DFT results

When Sr$_{2}$ZnN$_{2}$ (space group I4/mmm) is calculated with PET-OMAD-S (machine-learned potential), the average linear thermal expansion coefficient at 300 K is 12.87 ppm/K, the mean Gruneisen parameter ⟨γ⟩ (300 K) is 1.373, the isobaric heat capacity at 300 K is 110.35 J/(mol K) and the entropy (298.15 K) is 145.75 J/(mol K). When Cs$_{2}$HgS$_{2}$ (space group I4/mmm) is calculated with a learned potential, harmonic, at constant volume, on a structure that the potential relaxed and DFT didn't, the harmonic heat capacity at 298 K by a learned potential is 119.5 J/(mol K). We ran GGA-PBEsol on KMgP (space group P4/nmm) and found that its average linear thermal expansion coefficient at 300 K is 19.61 ppm/K, its mean Gruneisen parameter ⟨γ⟩ (300 K) is 1.203, its isobaric heat capacity at 300 K is 70.59 J/(mol K) and its entropy (298.15 K) is 92.19 J/(mol K). When B1 scandium monosulphide (ScS) is calculated with LDA, the average linear thermal expansion coefficient at 300 K is 11.39 ppm/K, the mean Gruneisen parameter ⟨γ⟩ (300 K) is 1.813, the isobaric heat capacity at 300 K is 45.80 J/(mol K) and the entropy (298.15 K) is 50.72 J/(mol K). We ran GGA-PBEsol on AlB2-type scandium diboride (ScB2) (space group P6/mmm) (under 10 GPa pressure) and found that its entropy (298.15 K) is 30.78 J/(mol K). When fluorite-type niobium dihydride (NbH2) is calculated with r²SCAN, quasi-harmonic to first order, at constant pressure, the constant-pressure heat capacity C$_{p}$ at 300 K computed with the r2SCAN functional is 30.3 J/(mol K). We ran PBEsol, harmonic, at constant volume on BaMg$_{5}$Sb$_{4}$ (space group I$\bar{4}$m2) (element: Ba) and found that its PBEsol harmonic phonon heat capacity C$_{V}$ at 298 K is 236 J/(mol K). We ran PBEsol, harmonic, at constant volume on Li$_{2}$CdF$_{4}$ (space group C2/m) and found that its PBEsol harmonic phonon heat capacity C$_{V}$ at 298 K is 148.4 J/(mol K). When CdS (space group P63mc) is calculated with GGA-PBEsol, the entropy (298.15 K) is 72.82 J/(mol K). As measured, CdS (wurtzite, P63mc) has a standard entropy of 71 J/(mol K) (298 K). When Sr$_{2}$AlSbO$_{6}$ (space group C2/m) (element: Sb) is calculated with r²SCAN, harmonic, at constant volume, the harmonic phonon specific heat C$_{ph}$ at 298 K using the r2SCAN functional is 193 J/(mol K). We ran PET-OMAD-S (machine-learned potential) on zinc-blende gallium(III) antimonide (GaSb) (space group F$\bar{4}$3m) and found that its average linear thermal expansion coefficient at 300 K is 6.708 ppm/K, its mean Gruneisen parameter ⟨γ⟩ (300 K) is 0.694, its isobaric heat capacity at 300 K is 47.88 J/(mol K) and its entropy (298.15 K) is 78.60 J/(mol K). As measured, it has a linear thermal expansion coefficient of 6.9 10⁻⁶/K (zincblende, 300 K), a Grüneisen parameter of 0.75 (high-temperature value, thermal expansion), a heat capacity of 11.6 cal/(mol K) (298 K, calorimetry) and a standard entropy of 76.1 J/(mol K) (298 K). When rhombohedral BFO (BiFeO3) (space group R3c) is calculated with PBEsol, harmonic, the upper bound over lower bound of the lowest phononic bandgap from DFT-PBEsol (taken as 1 without a gap) is 1.31, the E$_{ZPE}$ from PBEsol phonons is 51.8 meV per atom, the phonon entropy at 298 K calculated with the PBEsol functional is 123.5 J/(mol K) and the PBEsol harmonic phonon heat capacity C$_{V}$ at 298 K is 105.0 J/(mol K). When CaMg$_{2}$In (space group Fm$\bar{3}$m) is calculated with PET-OMat, harmonic, at constant volume, on a structure that the potential relaxed and DFT didn't, the harmonic heat capacity at 298 K by a learned potential is 95.6 J/(mol K). When PbGeTeO$_{6}$ (space group P312) is calculated with PBEsol, harmonic, at constant volume, the PBEsol harmonic phonon heat capacity C$_{V}$ at 298 K is 169.2 J/(mol K). When In$_{3}$P$_{2}$N (space group I$\bar{4}$m2) is calculated with PET-OMAD-S (machine-learned potential), the minimum optical phonon frequency ω$_{min}$ at the Γ point (imaginary modes negative) is 56.45 1/cm, the average linear thermal expansion coefficient at 300 K is 5.136 ppm/K, the mean Gruneisen parameter ⟨γ⟩ (300 K) is 0.749, the isobaric heat capacity at 300 K is 132.00 J/(mol K) and the entropy (298.15 K) is 178.02 J/(mol K). We ran GGA-PBEsol on rock-salt titanium mononitride (TiN) and found that its average linear thermal expansion coefficient at 300 K is 6.521 ppm/K, its mean Gruneisen parameter ⟨γ⟩ (300 K) is 1.785, its isobaric heat capacity at 300 K is 37.22 J/(mol K) and its entropy (298.15 K) is 29.38 J/(mol K). Experimentally, it has a linear thermal expansion coefficient of 9 10⁻⁶/K (298 to 1673 K), a heat capacity of 8.86 cal/(mol K) (298.15 K, low-temperature calorimetry) and a standard entropy of 7.24 cal/(mol K) (298 K, nonstoichiometric compound). When Ni$_{4}$CoO$_{5}$ (space group I4/m) is calculated with harmonic phonons (r²SCAN+U, with PBEsol+U's Born charges), the first phononic bandgap edge ratio f$_{upper}$/f$_{lower}$ from r2SCAN+U (1 when there is no gap) is 1, the zero-point vibrational energy (ZPVE) calculated with r2SCAN+U is 59.4 meV per atom, the S$_{vib}$ (298 K, r2SCAN+U) is 189 J/(mol K) and the harmonic lattice specific heat at T = 298 K at the r²SCAN+U level is 202 J/(mol K). We ran PET-OMAD-S (machine-learned potential) on B$_{3}$AlP$_{4}$ (space group P3m1) and found that its minimum optical phonon frequency ω$_{min}$ at the Γ point (imaginary modes negative) is 97.88 1/cm, its average linear thermal expansion coefficient at 300 K is 0.626 ppm/K, its mean Gruneisen parameter ⟨γ⟩ (300 K) is 0.112, its isobaric heat capacity at 300 K is 135.60 J/(mol K) and its entropy (298.15 K) is 120.56 J/(mol K). When Li$_{3}$Ca$_{4}$IrN$_{4}$ (space group Pmmm) is calculated with a learned potential, harmonic, at constant volume, on a structure that the potential relaxed and DFT didn't, the harmonic heat capacity at 298 K by a learned potential is 239 J/(mol K). When SnSiO$_{4}$ (space group I$\bar{4}$) is calculated with GGA-PBEsol, the minimum optical phonon frequency ω$_{min}$ at the Γ point (imaginary modes negative) is 119.9 1/cm, the average linear thermal expansion coefficient at 300 K is 2.878 ppm/K, the mean Gruneisen parameter ⟨γ⟩ (300 K) is 0.102, the isobaric heat capacity at 300 K is 102.96 J/(mol K) and the entropy (298.15 K) is 122.46 J/(mol K). We ran PET-OMAD-S (machine-learned potential) on AlBAs$_{2}$ (space group P$\bar{4}$m2) and found that its average linear thermal expansion coefficient at 300 K is 4.169 ppm/K, its mean Gruneisen parameter ⟨γ⟩ (300 K) is 0.599, its isobaric heat capacity at 300 K is 82.28 J/(mol K) and its entropy (298.15 K) is 92.28 J/(mol K). When magnesium carbodiimide (MgCN2) (space group R$\bar{3}$m) is calculated with GGA-PBEsol, the minimum optical phonon frequency ω$_{min}$ at the Γ point (imaginary modes negative) is 257.0 1/cm, the isobaric heat capacity at 300 K is 65.60 J/(mol K) and the entropy (298.15 K) is 56.84 J/(mol K). When K$_{3}$Na$_{3}$Al$_{2}$F$_{12}$ (space group Ia$\bar{3}$d) is calculated with a learned potential, harmonic, at constant volume, on a structure that the potential relaxed and DFT didn't, the harmonic heat capacity at 298 K by a learned potential is 418 J/(mol K). We ran a learned potential, harmonic, at constant volume, on a structure that the potential relaxed and DFT didn't on Tl$_{2}$SrF$_{4}$ (space group I4/mmm) and found that its harmonic heat capacity at 298 K by a learned potential is 163.1 J/(mol K).